Al2CS (Pna21) / DFT (r2SCAN) / unit cell volume (Z = 4) 243.4 Å³
CaSc2NbO6 (R32) / DFT-PBEsol / unit cell volume (hexagonal axes) 363.8 Å³ / number of formula units Z 3